Computed values

## Ba2RhF8 (C2/m, No. 12)
DFT (r2SCAN) results
mean spins with what they induce (Rh): 1 μB

## Na2CeCoF8 (P2/m)
r2SCAN+U results
mean spins with what they induce (Co): 3 μB